Task: estimate the r2SCAN+rVV10 result for CaSnTe2 (P4/mmm, no. 123).
Answer: cell volume (4 atoms) 128.5 Å³ and volume per atom 32.12 Å³